Crystal, Space group, Functional, Result
SrCaCu, Immm, DFT-r2SCAN, modulus of the calcium nuclear quadrupole coupling e²Qq/h 1.11 MHz; position of the highest-frequency peak in the calcium NQR spectrum 0.235 MHz; zz component of the Cu electric-field-gradient tensor in its principal axis system 2.86 ×10²¹ V/m²; Cu quadrupolar asymmetry parameter ηQ 0.56; modulus of the copper nuclear quadrupole coupling e²Qq/h 15.2 MHz; position of the highest-frequency peak in the copper NQR spectrum 7.99 MHz
Th(SO4)(OH)2, Pnma, DFT-r2SCAN, modulus of the hydrogen nuclear quadrupole coupling e²Qq/h 0.289 MHz; position of the highest-frequency peak in the hydrogen NQR spectrum 0.219 MHz; zz component of the S electric-field-gradient tensor in its principal axis system 0.46 ×10²¹ V/m²; S quadrupolar asymmetry parameter ηQ 0.79; modulus of the sulfur nuclear quadrupole coupling e²Qq/h 0.765 MHz; position of the highest-frequency peak in the sulfur NQR spectrum 0.420 MHz
MgPt7In2P2, I4/mmm, DFT-r2SCAN, modulus of the indium nuclear quadrupole coupling e²Qq/h 60.6 MHz; position of the highest-frequency peak in the indium NQR spectrum 10.1 MHz; zz component of the P electric-field-gradient tensor in its principal axis system -2.45 ×10²¹ V/m²; P quadrupolar asymmetry parameter ηQ 0.00
MgPdIn, I4mm, DFT-r2SCAN, modulus of the palladium nuclear quadrupole coupling e²Qq/h 33.8 MHz; position of the highest-frequency peak in the palladium NQR spectrum 10.1 MHz; zz component of the In electric-field-gradient tensor in its principal axis system -7.66 ×10²¹ V/m²; In quadrupolar asymmetry parameter ηQ 0.00; modulus of the indium nuclear quadrupole coupling e²Qq/h 143 MHz; position of the highest-frequency peak in the indium NQR spectrum 23.8 MHz
BCT-ZnO, -, DFT-r2SCAN, modulus of the oxygen nuclear quadrupole coupling e²Qq/h 0.839 MHz; position of the highest-frequency peak in the oxygen NQR spectrum 0.236 MHz
V4CoIr4, I4/mmm, DFT-r2SCAN, modulus of the cobalt nuclear quadrupole coupling e²Qq/h 21.0 MHz; position of the highest-frequency peak in the cobalt NQR spectrum 4.51 MHz
Mg2ZnAl2, C2/c, DFT-r2SCAN, modulus of the zinc nuclear quadrupole coupling e²Qq/h 8.94 MHz; position of the highest-frequency peak in the zinc NQR spectrum 2.64 MHz; zz component of the Al electric-field-gradient tensor in its principal axis system -0.97 ×10²¹ V/m²; Al quadrupolar asymmetry parameter ηQ 0.91; modulus of the aluminum nuclear quadrupole coupling e²Qq/h 3.43 MHz; position of the highest-frequency peak in the aluminum NQR spectrum 0.921 MHz
Cs2AuTaS4, Fddd, r2SCAN+rVV10, modulus of the tantalum nuclear quadrupole coupling e²Qq/h 229 MHz; position of the highest-frequency peak in the tantalum NQR spectrum 48.9 MHz; zz component of the S electric-field-gradient tensor in its principal axis system 7.61 ×10²¹ V/m²; S quadrupolar asymmetry parameter ηQ 0.31; modulus of the sulfur nuclear quadrupole coupling e²Qq/h 12.8 MHz; position of the highest-frequency peak in the sulfur NQR spectrum 6.49 MHz
Ca2Rh4Ge3Sb, P-4m2, DFT-r2SCAN, modulus of the antimony nuclear quadrupole coupling e²Qq/h 227 MHz; position of the highest-frequency peak in the antimony NQR spectrum 68.0 MHz
clinohedrite (CaZnSiO4·H2O), -, DFT-r2SCAN, modulus of the zinc nuclear quadrupole coupling e²Qq/h 10.6 MHz; position of the highest-frequency peak in the zinc NQR spectrum 3.07 MHz; zz component of the Si electric-field-gradient tensor in its principal axis system 1.44 ×10²¹ V/m²; Si quadrupolar asymmetry parameter ηQ 0.95
ZnRe2O8, P-3m1, r2SCAN+rVV10, modulus of the rhenium nuclear quadrupole coupling e²Qq/h 81.2 MHz; position of the highest-frequency peak in the rhenium NQR spectrum 24.4 MHz
TaVRu, P4/nmm, DFT-r2SCAN, modulus of the vanadium nuclear quadrupole coupling e²Qq/h 0.158 MHz; position of the highest-frequency peak in the vanadium NQR spectrum 0.034 MHz; zz component of the Ru electric-field-gradient tensor in its principal axis system -1.79 ×10²¹ V/m²; Ru quadrupolar asymmetry parameter ηQ 0.00; modulus of the ruthenium nuclear quadrupole coupling e²Qq/h 19.9 MHz; position of the highest-frequency peak in the ruthenium NQR spectrum 5.97 MHz
LiNbO3-type NiTiO3, -, r2SCAN+U, modulus of the titanium nuclear quadrupole coupling e²Qq/h 13.2 MHz; position of the highest-frequency peak in the titanium NQR spectrum 2.84 MHz; zz component of the O electric-field-gradient tensor in its principal axis system -2.96 ×10²¹ V/m²; O quadrupolar asymmetry parameter ηQ 0.77; modulus of the oxygen nuclear quadrupole coupling e²Qq/h 1.83 MHz; position of the highest-frequency peak in the oxygen NQR spectrum 0.504 MHz
BaSrAs, P3m1, r2SCAN+rVV10, modulus of the strontium nuclear quadrupole coupling e²Qq/h 12.4 MHz; position of the highest-frequency peak in the strontium NQR spectrum 2.06 MHz; zz component of the As electric-field-gradient tensor in its principal axis system 3.53 ×10²¹ V/m²; As quadrupolar asymmetry parameter ηQ 0.00; modulus of the arsenic nuclear quadrupole coupling e²Qq/h 26.6 MHz; position of the highest-frequency peak in the arsenic NQR spectrum 13.3 MHz
BaMgSn6, P4/mmm, DFT-r2SCAN, modulus of the magnesium nuclear quadrupole coupling e²Qq/h 0.385 MHz; position of the highest-frequency peak in the magnesium NQR spectrum 0.116 MHz
MgCrAu6, P4/mmm, DFT-r2SCAN, modulus of the chromium nuclear quadrupole coupling e²Qq/h 0.486 MHz; position of the highest-frequency peak in the chromium NQR spectrum 0.243 MHz
Cs2KCl3, P-3m1, r2SCAN+rVV10, modulus of the potassium nuclear quadrupole coupling e²Qq/h 1.48 MHz; position of the highest-frequency peak in the potassium NQR spectrum 0.741 MHz
Sc5Co2Cu, I4/mcm, DFT-r2SCAN, modulus of the copper nuclear quadrupole coupling e²Qq/h 10.6 MHz; position of the highest-frequency peak in the copper NQR spectrum 5.32 MHz
C7H9Cl3GaN, P-1, r2SCAN+rVV10, modulus of the gallium nuclear quadrupole coupling e²Qq/h 4.22 MHz; position of the highest-frequency peak in the gallium NQR spectrum 2.15 MHz
Rb2NiAs2, Cmcm, r2SCAN+rVV10, modulus of the arsenic nuclear quadrupole coupling e²Qq/h 140 MHz; position of the highest-frequency peak in the arsenic NQR spectrum 70.1 MHz
ScTiAg, P4/nmm, DFT-r2SCAN, modulus of the titanium nuclear quadrupole coupling e²Qq/h 21.8 MHz; position of the highest-frequency peak in the titanium NQR spectrum 4.66 MHz; zz component of the Ag electric-field-gradient tensor in its principal axis system -5.92 ×10²¹ V/m²; Ag quadrupolar asymmetry parameter ηQ 0.04
C11H7Cl2NS, P2_1, r2SCAN+rVV10, modulus of the sulfur nuclear quadrupole coupling e²Qq/h 37.9 MHz; position of the highest-frequency peak in the sulfur NQR spectrum 21.0 MHz
SrPd2As, Pnma, DFT-r2SCAN, modulus of the arsenic nuclear quadrupole coupling e²Qq/h 65.2 MHz; position of the highest-frequency peak in the arsenic NQR spectrum 37.2 MHz
CaPdTe, P6_3/mmc, DFT-r2SCAN, modulus of the palladium nuclear quadrupole coupling e²Qq/h 195 MHz; position of the highest-frequency peak in the palladium NQR spectrum 58.4 MHz; zz component of the Te electric-field-gradient tensor in its principal axis system -17.0 ×10²¹ V/m²; Te quadrupolar asymmetry parameter ηQ 0.00